Simulation summary

1. Ca2GaSbSe5 (space group Cmc2_1), T/K = 300: r2SCAN+rVV10 κL 0.97 W/m-K, lattice contribution to thermal conductivity in the isotopically pure limit 0.98 W/m-K, phonon thermal conductivity κph in grains of size 100 nm 0.86 W/m-K, lattice thermal diffusivity (D_lat) 0.61 mm²/s, heat capacity at constant volume (Cv) 1.60 MJ/(m³ K), heat-capacity-weighted anharmonic linewidth-to-frequency ratio in percent 4.1
2. SmEr3S6 (space group P2_1/m), T/K = 600: r2SCAN κL 1.8 W/m-K, lattice contribution to thermal conductivity in the isotopically pure limit 1.8 W/m-K, phonon thermal conductivity κph in grains of size 100 nm 1.4 W/m-K, lattice thermal diffusivity (D_lat) 1.0 mm²/s, heat capacity at constant volume (Cv) 1.77 MJ/(m³ K), heat-capacity-weighted anharmonic linewidth-to-frequency ratio in percent 3.8
3. MgFe3Cr8O16 (space group P-4m2), T/K = 300: r2SCAN+U lattice thermal conductivity κL in the a direction 19 W/m-K, κL along b 19 W/m-K, κ_lat (c axis) 18 W/m-K
4. TaNi3 (space group Pmmn), T/K = 300: r2SCAN (remark: metallic, and in good metals electrons carry most of the heat; the lattice part leaves out scattering by electrons, so may be too high) lattice thermal conductivity κL in the a direction 9.4 W/m-K, κL along b 11 W/m-K, κ_lat (c axis) 7.8 W/m-K
5. Al2GeTe (space group I-42d), T/K = 300: r2SCAN+rVV10 κL 23 W/m-K, lattice contribution to thermal conductivity in the isotopically pure limit 25 W/m-K, phonon thermal conductivity κph in grains of size 100 nm 7.7 W/m-K, lattice thermal diffusivity (D_lat) 16 mm²/s, heat capacity at constant volume (Cv) 1.42 MJ/(m³ K), heat-capacity-weighted anharmonic linewidth-to-frequency ratio in percent 0.72
6. YCuMgSe3 (space group P2_1/m), T/K = 300: r2SCAN lattice thermal conductivity κL in the a direction 1.5 W/m-K, κL along b 2.4 W/m-K, κ_lat (c axis) 1.3 W/m-K
7. LaMg3As3 (space group R-3), T/K = 600: r2SCAN+rVV10 κL 2.1 W/m-K, lattice contribution to thermal conductivity in the isotopically pure limit 2.1 W/m-K, phonon thermal conductivity κph in grains of size 100 nm 1.5 W/m-K, lattice thermal diffusivity (D_lat) 1.3 mm²/s, heat capacity at constant volume (Cv) 1.59 MJ/(m³ K), heat-capacity-weighted anharmonic linewidth-to-frequency ratio in percent 2.6
8. Li2HgGeSe4 (space group I-42m), T/K = 300: r2SCAN+rVV10 lattice thermal conductivity κL in the a direction 1.9 W/m-K, κL along b 1.9 W/m-K, κ_lat (c axis) 1.3 W/m-K